{"compound": "Bi4SrO6Br2", "space_group": "I4/mmm, No. 139", "method": "r2SCAN", "remark": "doubtful: it includes the strain energy of another functional's geometry", "formation energy [eV/atom]": -1.56}
{"compound": "K2Te5", "space_group": "C2/m, No. 12", "method": "MS2", "remark": "doubtful: it includes the strain energy of another functional's geometry", "formation energy [eV/atom]": -0.57}
{"compound": "SnEu2Br6", "space_group": "R-3m, No. 166", "method": "r²SCAN+rVV10", "formation energy [eV/atom]": -1.77}
{"compound": "BiSc2Se", "space_group": "P-6m2, No. 187", "method": "r²SCAN+rVV10", "formation energy [eV/atom]": -1.30}
{"compound": "PuEr2Ca3N6", "space_group": "C2/m, No. 12", "method": "r2SCAN", "formation energy [eV/atom]": -1.54}
{"compound": "SnAg6Mg", "space_group": "P4/mmm, No. 123", "method": "r2SCAN", "formation energy [eV/atom]": -0.04}
{"compound": "Sn3Ge5Se8", "space_group": "Cm", "method": "PET-OMat-S (machine-learned potential)", "remark": "doubtful: it includes the strain energy of another functional's geometry", "formation energy [eV/atom]": -0.30}
{"compound": "InScCl6", "space_group": "C2", "method": "r2SCAN", "remark": "doubtful: it includes the strain energy of another functional's geometry", "formation energy [eV/atom]": -1.89}
{"compound": "Mn6SrGe6", "space_group": "Cmmm, No. 65", "method": "r2SCAN", "formation energy [eV/atom]": -0.17}
{"compound": "Al3Ga2Y3", "space_group": "Cmcm, No. 63", "method": "r2SCAN", "formation energy [eV/atom]": -0.61}
{"compound": "NpTlRb2Br6", "space_group": "P2_1/c, No. 14", "method": "r²SCAN+U", "formation energy [eV/atom]": -1.80}
{"compound": "TlNpNbO6", "space_group": "P-31c", "method": "r²SCAN+U", "formation energy [eV/atom]": -2.56}
{"compound": "Li2O", "space_group": "Fm-3m, No. 225", "measured": "formation enthalpy -142.4 kcal/mol (fluorite type, 298 K)", "method": "r²SCAN0", "formation energy [eV/atom]": -2.01}
{"compound": "MoBeO4", "space_group": "F-43m, No. 216", "method": "PBEsol", "formation energy [eV/atom]": -2.25}
{"compound": "Cu2PbRbF8", "space_group": "I-4, No. 82", "method": "r2SCAN", "formation energy [eV/atom]": -2.14}
{"compound": "Zn13Nb", "space_group": "C2/m, No. 12", "method": "r2SCAN", "formation energy [eV/atom]": 0.00}
{"compound": "NdAuO2", "space_group": "R-3m, No. 166", "method": "PBEsol", "formation energy [eV/atom]": -1.76}
{"compound": "CoFeScP2", "space_group": "I-4m2, No. 119", "method": "r2SCAN", "formation energy [eV/atom]": -0.90}
{"compound": "InCuMg2Sr", "space_group": "I4mm, No. 107", "method": "PBEsol", "formation energy [eV/atom]": -0.17}
{"compound": "In4Ga3As4Sb3", "space_group": "R3m, No. 160", "method": "r2SCAN", "formation energy [eV/atom]": -0.33}
{"compound": "Pb3Ra2O8", "space_group": "C2/m, No. 12", "method": "r2SCAN", "formation energy [eV/atom]": -1.64}
{"compound": "C48H20Cl4", "space_group": "P-1, No. 2", "method": "rVV10", "formation energy [eV/atom]": -0.09}
{"compound": "MoHfBa2O6", "space_group": "Fm-3m, No. 225", "method": "rMS-RPBEl", "remark": "doubtful: a missing or small moment may come from starting with too little spin, or none", "formation energy [eV/atom]": -2.68}
{"compound": "NiY", "space_group": "P6_3/mmc, No. 194", "method": "r2SCAN", "formation energy [eV/atom]": -0.31}